DFT results

As measured, YCuOSe (P4/nmm) has an optical gap of 2.58 eV (tetragonal, powder, direct, diffuse reflection). Within hybrid DFT (HSE06), YCuOSe (P4/nmm) is found to have a computed least direct gap of 2.43 eV and a computed band gap with spin-orbit coupling of 2.37 eV. ThScZrP2ON (R3m) was studied in hybrid DFT (HSE06), where its computed least direct gap equals 1.86 eV.